| Formula | Space group | System | Functional | Result | experiment |
|---|---|---|---|---|---|
| orthorhombic PuAgFrS3 | Cmcm | - | r2SCAN+rVV10 | magnetic moment at the Ag site -0.05 μ_B; magnetic moment at the Pu site 4.12 μ_B | - |
| orthorhombic In5P3Te3 | Pmm2 | - | r2SCANh | mean atomic volume 30.2 Å3/atom | - |
| hexagonal C4H12BrP | P63mc | - | r2SCAN+rVV10 | elastic constant C11 12.0 GPa; elastic constant C12 8.0 GPa; elastic constant C13 4.8 GPa; elastic constant C33 11.5 GPa; elastic constant C44 0.5 GPa | - |
| hexagonal TiS | P63/mmc | uniaxially strained by -2.4% along [1-100] | r²SCAN | cell parameter a 3.217 Å; cell parameter along the c axis 6.444 Å; crystal density 4.521 g/cc; average nearest-neighbor distance ⟨d_NN⟩ 2.460 Å; shortest center-to-vertex distance in the S coordination polyhedron 2.460 Å; distance from S to its farthest first-shell neighbor 2.476 Å | unstrained TiS (NiAs type, P63/mmc): a = 3.299, c = 6.38 Å; unstrained TiS (P63/mmc): density 4.46 g/cm³ |
| tetragonal Np2Al2O5 | P4/mmm | - | r2SCAN+U | 3p-projected electron count per Al site in the occupied bands 0.8; occupied Al 3p band center relative to the valence band maximum -5.88 eV; 6d-projected electron count per Np site in the occupied bands 1.4; occupied Np 6d band center relative to the valence band maximum -5.22 eV; 5f-projected electron count per Np site in the occupied bands 4.3; occupied Np 5f band center relative to the valence band maximum -1.39 eV | - |
| hexagonal Mo3KTe3 | P63/m | (21-30)-oriented surface, top layer Te, then half a plane of Mo2Te4, K, 2 Mo, Te and 2 Mo | r2SCAN+rVV10 | shift of the outer Te atoms toward the vacuum, relative to the slab midplane -0.03 Å | - |
| rhombohedral SrGe2P2 | R-3m | Si_P, 1-in-14 replacement | HSE06 | near-Fermi-level density of states (DOS, window half-width ≈ 0.4 eV) 0.083 states/eV per atom | - |
| BP(110) on a MoO3(100) substrate | - | - | r2SCAN+rVV10 with HSE06 band edges | band offset VBM(BP) − VBM(MoO3) 2.14 eV; band offset CBM(BP) − CBM(MoO3) 0.89 eV | - |